First-principles data

MgAl2Se4 in C2/m / r²SCAN / net magnetic moment: 0.00 μB per formula unit
A-type Am2O3 / r²SCAN / net magnetic moment: 0.00 μB per formula unit
Al3CrO6 in R3 / r²SCAN (remark: the magnetic order is undecided) / net magnetic moment: 3.0 μB per formula unit
PbMg16Ti7O32 in C2 / r²SCANh / net magnetic moment: 0.00 μB per formula unit